Compound	Space group	Theory	Remark	Formation energy referenced to the Fm-3m phases of Ba2ScNbO6 and Ca2ScNbO6 [meV per atom]
BaCaScNbO6	F-43m	HISS	doubtful: it includes the strain energy of another functional's geometry	11.44